Calculated properties

* CoGaSn (space group I4/mmm): r²SCAN average Co Bader charge -0.42 e, average Ga Bader charge 0.17 e, average Sn Bader charge 0.25 e
* Ca₃Ag₃Au (space group R-3): r²SCAN formation energy from the elements -0.4 eV atom⁻¹
* Ti₇NbN₈ (space group Fm-3m): r²SCAN root-mean-square displacement of Ti along one axis at 0 K 0.040 Å, root-mean-square displacement of Nb along one axis at 0 K 0.033 Å, root-mean-square displacement of N along one axis at 0 K 0.049 Å
* Ba₄YCuW₂O₁₂ (space group P4/mmm): r²SCAN energy offset between the first and second valence bands 0.03 eV
* PtSnS (space group Pca2₁): r²SCAN elastic tensor component C11 238 GPa, elastic tensor component C12 71.1 GPa, elastic tensor component C13 68.3 GPa, elastic tensor component C22 249 GPa, elastic tensor component C23 67.2 GPa, elastic tensor component C33 239 GPa
* CdZnSi₂P₄ (space group I-4): r²SCAN highest linear electro-optical (Pockels) coefficient 3.31 pm/V, largest product of the cubed refractive index and the Pockels coefficient 99.0 pm/V, largest electro-optic n³r normalised to the permittivity along the field 8.42 pm/V
* LiEuP4O12 (space group C2/c): r²SCAN shear modulus G 32.2 GPa, Young's modulus of elasticity 81.2 GPa, Poisson's ratio 0.26, calculated density 3.49 g/cc, hydrostatic bulk modulus 55.0 GPa, universal anisotropy factor A_U 1.2
* PrPdSi (space group P21/c): r²SCAN Pr-5d N(E_F) per eV per Pr atom 0.49, Pd-4d N(E_F) per eV per Pd atom 0.20, Si-3p N(E_F) per eV per Si atom 0.36
* SrAlIO₆ (space group P312): HSE06 calculated min. direct gap 5.04 eV
* half-Heusler YNiBi, at 600 K: r²SCAN phonon thermal conductivity 3.5 W/(m K), monoisotopic lattice thermal conductivity 3.5 W/(m K), lattice thermal conductivity of a polycrystal with 100 nm grains 2.7 W/(m K), lattice contribution to the thermal diffusivity 1.9 mm²/s, volumetric heat capacity at constant volume 1.84 MJ/(m³ K), anharmonic linewidth/frequency (heat-capacity-weighted, %) 1.8
* NbCo₄Ag (space group F-43m): PBEsol+DMFT largest screened d-shell local moment in the paramagnetic phase 0.508 μ_B, largest instantaneous d-electron local moment 1.771 μ_B
* GdY3S6 (space group P21/m): r²SCAN E_hull 3 meV per atom, cohesive energy 5.80 eV atom⁻¹, calculated density 4.37 g/cc
* HfSiO₄ (space group I4₁/amd), hole trapped by its own lattice distortion: r²SCAN self-trapping energy 0.36 eV, energy level above the valence band maximum 1.36 eV, structural distortion energy ΔE_dist 1.00 eV
* Ga₃Sn₂ (space group R-3m): r²SCAN V_zz at the Sn nucleus -3.10 ×10²¹ V/m², η_Q(Sn) 0.00
* Cu₂SnS₃ (space group Cmc2₁): r²SCAN elastic tensor component C44 23.1 GPa, elastic tensor component C55 24.3 GPa, elastic tensor component C66 27.7 GPa
* Nb6InSb (space group Pm-3): r²SCAN (remark: the magnetic order is undecided) energetic preference for ferromagnetism over the lowest-lying alternative ordering 0.4 meV per magnetic atom
* AuSn₂Bi (space group R-3m): PET-OMat-S (machine-learned potential) lowest q = 0 optical phonon frequency ν_opt (minus sign if imaginary) 55.18 1/cm
* 4H-Ge, +3% shear strain between [11-20] and [1-100]: r²SCANh calculated direct band gap 0.552 eV, median of the energy distribution of optical transitions 3.960 eV
* TiSi₂(021) [Cmcm]/cubic CdSe(110): r²SCAN+rVV10 minimum interfacial distance 2.33 Å, interfacial dipole shift 0.33 eV
* Ag2GeTe2S (space group Cmc21), at 2 GPa: GAM lowest q = 0 optical phonon frequency ν_opt (minus sign if imaginary) 17.45 1/cm
* alpha-BaAl₂Ge₂: r²SCAN + spin-orbit coupling (remark: The undoped crystal's own electrons and holes change the coefficient by 10 μV/K or more up to 10²⁰ per cm³ at 300 K, up to 10²⁰ at 600 K and up to 10²⁰ at 900 K, and the second set's often at heavier doping and lower temperature too. Those values, of which some even have their sign reversed, hang on the overlap, and on giving electrons and holes the same relaxation time. r2SCAN can close a real gap. HSE06 gives these bands no gap) undoped thermopower at room temperature with ∇T along a -2 μV/K, undoped thermopower at 600 K with ∇T along a 23 μV/K, undoped thermopower at 900 K with ∇T along a 52 μV/K, undoped thermopower at room temperature with ∇T along b -18 μV/K, undoped thermopower at 600 K with ∇T along b -64 μV/K, undoped thermopower at 900 K with ∇T along b -83 μV/K
* TaSiGe (space group P3112), -0.8% uniaxial strain along [0001]: r²SCAN V/N 15 A^3/atom
* MgAu₅Ga (space group P4/mmm): r²SCAN worst-axis ρ_0λ 10.3 ×10⁻¹⁶ Ω m²
* Zn₂Mg₂SeTe₃ (space group R3m): r²SCAN (remark: without LO-TO splitting) highest-frequency Γ mode without LO–TO splitting 292 1/cm
* Li₈TaNb₇O₂₄ (space group R3), neutral V_Nb, site 9b at 0.17 0.83 0.11, Nb-rich: r²SCAN E_f (unrelaxed) 19.62 eV, total magnetic moment change ΔM 1 μ_B
* NiAuSe2 (space group P63/mmc): r²SCAN ħω_p 2.73 eV, v_F,rms 4.54 ×10⁵ m/s, resistivity–mean free path product (ρλ) 31.6 ×10⁻¹⁶ Ω m², smallest principal plasma frequency 1.09 eV, plasma frequency along the direction where it is highest 3.26 eV, resistivity scaling figure of merit ρλ for the best axis 22.7 ×10⁻¹⁶ Ω m²
* wurtzite ZnO (space group P63mc), Cl on O's site next to N on O's site: r²SCAN (+/0) thermodynamic transition level above the valence band edge 0.27 eV
* TiRhPdSn (space group I-4m2): r²SCAN (remark: metallic, and in good metals electrons carry most of the heat) Pugh's ductility index (B/G) 3.27, compressional wave velocity 5.06 km/s, shear wave velocity 2.36 km/s, average elastic wave velocity v_m 2.66 km/s, Debye characteristic temperature 314 K, κ_L,min 0.86 W/(m K)
* CsCuGaF₆ (space group Imma): r²SCAN shifted to the HSE06 gap threshold energy for direct absorption of 1 per micrometer 4.69 eV, calculated onset–gap separation (E_onset − E_gap) 0.15 eV, threshold energy for direct absorption of 10 per micrometer 6.20 eV, 589 nm absorption coefficient due to k-conserving transitions 0.00 per μm, limiting efficiency of a 0.5-micrometre-thick solar cell based on the direct absorption spectrum 0.0 %
* Sc₂AsSe (space group R3m): r²SCAN elastic tensor component C11 153 GPa, elastic tensor component C12 46.8 GPa, elastic tensor component C13 50.4 GPa, elastic tensor component C33 180 GPa, elastic tensor component C44 54.3 GPa, elastic tensor component C14 -9.9 GPa
* Cs₂RbSrF₅ (space group Immm): r²SCAN nearest-neighbour Sr–F distance 2.32 Å, nearest-neighbour Cs–F distance 2.86 Å, nearest-neighbour Rb–F distance 3.35 Å
* amorphous Hf₁₄.₆Ta₉.₆Al₇.₃Sc₁.₇O₆₆.₈: r²SCAN+rVV10 (remark: a learned potential made the glass) electronic dielectric constant 4.17, relative permittivity ε_r (static) 17.9